r²SCAN predicts that orthorhombic BePtSi (Pnma) has an energy above the convex hull of 21 meV per atom, an E_coh of 5.27 eV/atom, a N(EF) of 0.16 per eV per atom, a band value of the electronic specific heat coefficient of 1.17 mJ/(mol K²), a volumetric mass density of 9.73 g cm⁻³ and a formation energy per atom including spin-orbit coupling of -0.548 eV/atom.
r²SCAN gives cubic Ga12BaGe4 (Im-3) an energy above the convex hull of 114 meV per atom, an E_coh of 3.07 eV/atom, a N(EF) of 0.34 per eV per atom, a band value of the electronic specific heat coefficient of 13.6 mJ/(mol K²) and a volumetric mass density of 5.87 g cm⁻³.
r²SCAN gives Ba2CuGa3 (Pmm2) an energy above the convex hull of 62 meV per atom, an E_coh of 3.14 eV/atom, a N(EF) of 0.50 per eV per atom, a band value of the electronic specific heat coefficient of 7.14 mJ/(mol K²) and a volumetric mass density of 5.45 g cm⁻³.
r²SCAN predicts that orthorhombic Au2K3 (Immm) has an energy above the convex hull of 6 meV per atom, an E_coh of 2.16 eV/atom, a N(EF) of 0.34 per eV per atom, a band value of the electronic specific heat coefficient of 4.00 mJ/(mol K²), a volumetric mass density of 4.90 g cm⁻³ and a formation energy per atom including spin-orbit coupling of -0.254 eV/atom.
r2SCAN+DMFT at 600 K with a fixed double counting gives monoclinic Ti10Sc8N21 (C2/m) (double counting: fixed, bands: r2scan, kelvin: 600) a smaller of the magnetic-ion shares of the valence and conduction band edge states in DMFT, taken as 0 when no gap exists or a wide band sets it of 0.00 % and an electronic heat capacity coefficient by DMFT of 12 mJ/(mol K²).
r²SCAN gives tetragonal Ga3Ru2 (I4/mmm) an energy above the convex hull of 50 meV per atom, an E_coh of 4.57 eV/atom, a N(EF) of 0.38 per eV per atom, a band value of the electronic specific heat coefficient of 4.45 mJ/(mol K²) and a volumetric mass density of 9.91 g cm⁻³.
PET-MAD, harmonic, at constant volume, on a structure that the potential relaxed and DFT didn't predicts that orthorhombic HfAg2GeO5 (Pnma) has a harmonic heat capacity at 298 K by a learned potential of 173.7 J/(mol K).
r²SCAN gives orthorhombic Pt8Ti2Si (Immm) an energy above the convex hull of 97 meV per atom, an E_coh of 6.22 eV/atom, a N(EF) of 0.23 per eV per atom, a band value of the electronic specific heat coefficient of 6.1 mJ/(mol K²), a volumetric mass density of 16.66 g cm⁻³ and a formation energy per atom including spin-orbit coupling of -0.779 eV/atom.